[MACE-MPA-0 (machine-learned potential)] Be2Cd2STe3 (Pmm2): volume of the conventional unit cell = 213.3 Å³, number of formula units Z = 1
[r2SCAN+SOC] AgAu2 (I4/mmm): cell volume (6 atoms) = 103.7 Å³
[DFT (r2SCAN)] SmCrS3 (Pnma): conventional cell volume = 375.2 Å³, number of atoms in the cell = 20
[DFT-LDA] AuLi5O4 (C2/m): volume of the unit cell = 193.6 Å³, number of formula units Z = 2
[RPBE] inverse spinel magnesium ferrite (Imma): conventional cell volume = 306.0 Å³, number of formula units Z = 4, volume per atom = 10.93 Å³
[DFT (r2SCAN)] CdCu2SiTe4 (C2): unit cell volume = 449.9 Å³, number of atoms in the cell = 16, volume per atom = 28.12 Å³
[DFT (r2SCAN)] Ag6IrSc (Fm-3m): unit-cell volume (32 atoms) = 548.6 Å³
[hybrid DFT (HSE06)] Cd2O4SnZn (Imma): volume of the conventional unit cell = 429.8 Å³, number of atoms in the cell = 32, volume per atom = 13.43 Å³
[DFT (PBE)] η-Hf3N2 (R-3m): unit cell volume (hexagonal axes, Z = 3) = 209.3 Å³, volume per atom = 13.95 Å³
[MACE-MPA-0+D3(BJ) (machine-learned potential)] BiGeTe3 (P-31m): volume of the conventional unit cell (10 atoms) = 323.7 Å³
[DFT (r2SCAN)] Si3GeSn2 (P3m1): volume of the conventional unit cell = 149.6 Å³, number of atoms in the cell = 6
[hybrid DFT (HSE06)] In5RhSc (P4/mmm): conventional cell volume = 152.3 Å³, number of atoms in the cell = 7
[DFT (PBEsol)] ζ-N3Ti4: unit cell volume (hexagonal axes) = 219.7 Å³, number of formula units Z = 3
[DFT (PBEsol)] Al7As7BiIn (Cm): unit cell volume (Z = 2) = 783.8 Å³
[DFT (r2SCAN)] Ag2SiSr8 (Cm): unit cell volume (22 atoms) = 921.8 Å³
[DFT (PBEsol)] Pb4STe3 (C2/m): unit-cell volume = 500.6 Å³, number of formula units Z = 2